Simulation summary

Crystal	Space group	Functional	Result
monoclinic SnZnO2	Pm	SevenNet-0 (machine-learned potential)	volume of the unit cell 62.95 Å³; number of formula units Z 1
trigonal HgMg2Ra3	P-3m1	PBEsol	volume of the unit cell 242.4 Å³; number of formula units Z 1; volume per atom 40.40 Å³